First-principles data

With r2SCAN+rVV10, we obtain for MnNH·NH3 (#14) a unit cell volume (Z = 4) of 248.4 Å³ and a volume per atom of 8.870 Å³.
Calculations on Ba3Ti2ZrO9 (#65) with MACE-MPA-0 (machine-learned potential) yield a unit cell volume (30 atoms) of 416.1 Å³ and a volume per atom of 13.87 Å³.